First-principles data

Na2Cu2TiSe4 (Pm) was studied in PBE, where its unit cell volume equals 424.1 Å³, its number of formula units Z equals 2 and its volume per atom equals 23.56 Å³. Within r²SCAN, Y2Ni2I (P63/mmc) is found to have a unit cell volume (Z = 2) of 231.6 Å³.